{"formula": "a-Si0.5K0.3Zn0.2O1.35", "xc": "r2SCAN+rVV10", "remark": "a learned potential made the glass; the cells have voids; this method failed its lab check; its conductivities tend to be low", "thermal diffusivity at 300 K [mm²/s]": 0.295}